formula & symmetry & method & result \\
\hline
stishovite (SiO2) & P42/mnm & r²SCAN & unit cell volume (Z = 2) 46.78 Å³; volume per atom 7.796 Å³ \\
alpha-Zn$_{3}$V$_{2}$O$_{8}$ & - & r²SCAN & volume of the unit cell 575.6 Å³; number of atoms in the cell 52; volume per atom 11.07 Å³ \\
NaSr$_{4}$GeSe$_{4}$ & P$\bar{4}$, no. 81 & r²SCAN & cell volume V 1205 Å³; number of formula units Z 4 \\
W$_{3}$Pb & Pm$\bar{3}$n, no. 223 & AM05 & unit-cell volume (8 atoms) 134.4 Å³ \\
SnNbMoO$_{6}$ & P4$_{2}$nm, no. 102 & r²SCAN+U & volume of the conventional unit cell 217.1 Å³; number of formula units Z 2 \\
wurtzite GaAs & P6$_{3}$mc, no. 186 & GGA-PBEsol & cell volume 92.06 Å³; number of atoms in the cell 4; volume per atom 23.02 Å³ \\
CSi$_{7}$ & Amm2, no. 38 & GGA-PBEsol & unit cell volume 276.8 Å³; number of formula units Z 2 \\
Li$_{3}$NbO$_{3}$ & Pmn2$_{1}$, no. 31 & r²SCAN & cell volume 652.4 Å³; number of formula units Z 10 \\